Calculated properties

the (111) InLi2Sb surface [Fm-3m, #225] was studied in r2SCAN+rVV10, where its surface energy per unit area equals 0.50 J m-2.